Simulation summary

Crystal & Symmetry & Case & Method & Result \\
\hline
RuAl3 & P63/mmc & - & PBEsol+DMFT & largest screened d-shell local moment in the paramagnetic phase 0.061 μ_B; largest unscreened (instantaneous) d-shell local moment 1.357 μ_B; quasiparticle mass enhancement 1.053 \\
Fe2Sb3 & No. 167 & +1.5% equibiaxial strain in (0001), other strain components zero & PBEsol+DMFT & largest screened d-shell local moment in the paramagnetic phase 0.488 μ_B; largest unscreened (instantaneous) d-shell local moment 1.782 μ_B; quasiparticle mass enhancement 1.574 \\
Ge2MnSe4 & R-3m & at 1 GPa & PBEsol+DMFT & largest screened d-shell local moment in the paramagnetic phase 3.855 μ_B; largest unscreened (instantaneous) d-shell local moment 3.988 μ_B \\
TiIrCoAl & No. 216 & substitutional Ru on the Ir site (Ru_Ir), 1 out of 8 & PBEsol+DMFT & largest screened d-shell local moment in the paramagnetic phase 0.669 μ_B; largest unscreened (instantaneous) d-shell local moment 1.545 μ_B \\
Ti5Mn4Cu & No. 123 & (110) slab, 4.2 Å thick film & PBEsol+DMFT & largest screened d-shell local moment in the paramagnetic phase 1.515 μ_B; largest unscreened (instantaneous) d-shell local moment 2.448 μ_B; quasiparticle mass enhancement 2.080 \\
MgZr3Ir2NiIn2 & No. 38 & - & PBEsol+DMFT & largest screened d-shell local moment in the paramagnetic phase 0.030 μ_B; largest unscreened (instantaneous) d-shell local moment 0.930 μ_B; quasiparticle mass enhancement 1.033 \\
ZrTiSi4 & No. 38 & 1/1 superlattice & PBEsol+DMFT & largest screened d-shell local moment in the paramagnetic phase 0.089 μ_B; largest unscreened (instantaneous) d-shell local moment 1.627 μ_B; quasiparticle mass enhancement 1.064 \\
V4CrCN4 & I4mm & - & PBEsol+DMFT & largest screened d-shell local moment in the paramagnetic phase 1.735 μ_B; largest unscreened (instantaneous) d-shell local moment 2.399 μ_B \\
MnOsSe2 & No. 115 & - & PBEsol+DMFT & largest screened d-shell local moment in the paramagnetic phase 2.553 μ_B; largest unscreened (instantaneous) d-shell local moment 3.003 μ_B \\
ThCr2Si2-type NdCo2P2 & - & (100) slab, 7.6 Å thick film & PBEsol+DMFT & largest screened d-shell local moment in the paramagnetic phase 0.167 μ_B; largest unscreened (instantaneous) d-shell local moment 1.380 μ_B; quasiparticle mass enhancement 1.222 \\
NiPd2Tl & P4/mmm & - & PBEsol+DMFT & largest screened d-shell local moment in the paramagnetic phase 0.784 μ_B; largest unscreened (instantaneous) d-shell local moment 1.048 μ_B; quasiparticle mass enhancement 6.058 \\
L21 TiFe2Al & - & neutral Al on the Fe site (Al_Fe), supercell of 32 atoms & PBEsol+DMFT & largest screened d-shell local moment in the paramagnetic phase 0.392 μ_B; largest unscreened (instantaneous) d-shell local moment 1.700 μ_B \\
Ru5Ni & No. 123 & with the lattice vectors of Fe5Ni & PBEsol+DMFT & largest screened d-shell local moment in the paramagnetic phase 0.138 μ_B; largest unscreened (instantaneous) d-shell local moment 1.556 μ_B; quasiparticle mass enhancement 1.241 \\
A15 V3Ge & No. 223 & - & PBEsol+DMFT & largest screened d-shell local moment in the paramagnetic phase 0.328 μ_B; largest unscreened (instantaneous) d-shell local moment 1.890 μ_B; quasiparticle mass enhancement 1.333 \\
CrGa2S4 & No. 164 & - & PBEsol+DMFT & largest screened d-shell local moment in the paramagnetic phase 3.874 μ_B; largest unscreened (instantaneous) d-shell local moment 4.001 μ_B \\
CrRh4NiAl2 & No. 123 & with the lattice vectors of CrRh4NiGa2 & PBEsol+DMFT & largest screened d-shell local moment in the paramagnetic phase 2.879 μ_B; largest unscreened (instantaneous) d-shell local moment 3.237 μ_B \\
Na2RuI6 & No. 148 & - & PBEsol+DMFT & largest screened d-shell local moment in the paramagnetic phase 1.876 μ_B; largest unscreened (instantaneous) d-shell local moment 2.238 μ_B \\
CuW3 & No. 71 & - & PBEsol+DMFT & largest screened d-shell local moment in the paramagnetic phase 0.002 μ_B; largest unscreened (instantaneous) d-shell local moment 0.499 μ_B; quasiparticle mass enhancement 1.003 \\
Ta2MnAu9 & P4/mmm & - & PBEsol+DMFT & largest screened d-shell local moment in the paramagnetic phase 3.832 μ_B; largest unscreened (instantaneous) d-shell local moment 3.892 μ_B \\
Sc4RhAg3 & No. 123 & - & PBEsol+DMFT & largest screened d-shell local moment in the paramagnetic phase 0.074 μ_B; largest unscreened (instantaneous) d-shell local moment 1.181 μ_B; quasiparticle mass enhancement 1.019 \\
Hf4VSSe9 & P3m1 & - & PBEsol+DMFT & largest screened d-shell local moment in the paramagnetic phase 1.311 μ_B; largest unscreened (instantaneous) d-shell local moment 2.073 μ_B; quasiparticle mass enhancement 2.264 \\
NbCo2Pt & No. 225 & - & PBEsol+DMFT & largest screened d-shell local moment in the paramagnetic phase 0.723 μ_B; largest unscreened (instantaneous) d-shell local moment 1.753 μ_B; quasiparticle mass enhancement 2.175 \\
HfIrNi & No. 63 & - & PBEsol+DMFT & largest screened d-shell local moment in the paramagnetic phase 0.102 μ_B; largest unscreened (instantaneous) d-shell local moment 1.038 μ_B; quasiparticle mass enhancement 1.258 \\
Fe5Ir & No. 38 & applied [100]–[001] shear of +0.75% & PBEsol+DMFT & largest screened d-shell local moment in the paramagnetic phase 0.512 μ_B; largest unscreened (instantaneous) d-shell local moment 1.943 μ_B; quasiparticle mass enhancement 1.629 \\
La4CuO7 & C2/m & - & PBEsol+DMFT & largest screened d-shell local moment in the paramagnetic phase 0.100 μ_B; largest unscreened (instantaneous) d-shell local moment 0.742 μ_B; quasiparticle mass enhancement 1.408 \\
WMo2S6 & No. 187 & - & PBEsol+DMFT & largest screened d-shell local moment in the paramagnetic phase 0.000 μ_B; largest unscreened (instantaneous) d-shell local moment 1.725 μ_B \\
Sc3CoCu2 & No. 123 & - & PBEsol+DMFT & largest screened d-shell local moment in the paramagnetic phase 0.297 μ_B; largest unscreened (instantaneous) d-shell local moment 1.434 μ_B; quasiparticle mass enhancement 1.228 \\
SmYCo & Immm & - & PBEsol+DMFT & largest screened d-shell local moment in the paramagnetic phase 0.150 μ_B; largest unscreened (instantaneous) d-shell local moment 1.424 μ_B; quasiparticle mass enhancement 1.146 \\
TaFe4Rh & No. 216 & substitutional Ni on the Fe site (Ni_Fe), 1 out of 16 & PBEsol+DMFT & largest screened d-shell local moment in the paramagnetic phase 1.234 μ_B; largest unscreened (instantaneous) d-shell local moment 2.090 μ_B \\
Cu2CrSiSe4 & No. 31 & - & PBEsol+DMFT & largest screened d-shell local moment in the paramagnetic phase 4.443 μ_B; largest unscreened (instantaneous) d-shell local moment 4.511 μ_B \\
Hf2Nb2N3 & No. 139 & - & PBEsol+DMFT & largest screened d-shell local moment in the paramagnetic phase 0.083 μ_B; largest unscreened (instantaneous) d-shell local moment 1.658 μ_B; quasiparticle mass enhancement 1.072 \\
YMoB4 & No. 191 & - & PBEsol+DMFT & largest screened d-shell local moment in the paramagnetic phase 0.079 μ_B; largest unscreened (instantaneous) d-shell local moment 1.738 μ_B; quasiparticle mass enhancement 1.065 \\